At the PBEsol level, SrZn2PSb in P3m1 shows a unit cell volume of 115.7 Å³, a number of formula units Z of 1 and a volume per atom of 23.14 Å³.